* m-zirconia, defect pair of silicon incorporated on the zirconium sublattice and strontium incorporated on the zirconium sublattice (SiZr–SrZr): HSE (remark: the host may rearrange around Si_Zr–Sr_Zr(0); the host may rearrange around Sr_Zr(0); a level of Si_Zr–Sr_Zr may be missing) E$_{b}$ for (Si$_{\mathrm{Zr}}$–Sr$_{\mathrm{Zr}}$)[0] from Si$_{\mathrm{Zr}}$[0] + Sr$_{\mathrm{Zr}}$[0] (positive if bound) 1.49 eV
* wurtzite beryllium oxide (#186), defect pair of boron incorporated on the beryllium sublattice and the oxygen vacancy (BBe–VO): HSE (remark: B_Be–v_O(-3) can rearrange into a lower defect; B_Be–v_O can rearrange into a lower defect) E$_{b}$ for (B$_{\mathrm{Be}}$–V$_{\mathrm{O}}$)[3-] from B$_{\mathrm{Be}}$[3-] + V$_{\mathrm{O}}$[0] (positive if bound) 2.28 eV